| crystal | space group | system | method | result |
|---|---|---|---|---|
| FeCo4Ni3 | I4/mmm | - | GGA-PBEsol | electron-phonon resistivity at room temperature along the direction of highest conductivity 2.36 μΩ-cm; mean current spin polarization ⟨P⟩ (e-ph scattering only) 93 %; magnitude of the average transport spin polarization (electron–phonon scattering only) 93 %; phonon-limited current spin polarization P, maximized over direction 95 % |
| Ca4LaN3 | R-3m | spin-orbit: if heavy | r²SCAN | electron-phonon resistivity at room temperature along the direction of highest conductivity 9.68 μΩ-cm; resistivity anisotropy ρ_max/ρ_min 60.65; phonon-limited resistivity at 77 K from the Ziman formula (r2SCAN, including any spin-orbit correction) 1.30 μΩ-cm; temperature coefficient of the phonon-limited resistivity at room temperature (r2SCAN, with any spin-orbit correction) 0.405 % per K; r2SCAN Drude scattering time τ of electrons at room temperature, including any SOC correction 56.4 fs; ħω_p (r2SCAN, incl. any SOC correction) 2.46 eV |